Formula, Space group, Functional, Result
LiErS2, "R-3m, rhombohedral", r2SCAN meta-GGA, mean on site force constant (Li) 17 N/m; mean on site force constant (Er) 153 N/m; mean on site force constant (S) 108 N/m
AgCu3O4, "P4_2/m, tetragonal", r2SCAN meta-GGA, mean on site force constant (Ag) 96 N/m; mean on site force constant (Cu) 272 N/m; mean on site force constant (O) 187 N/m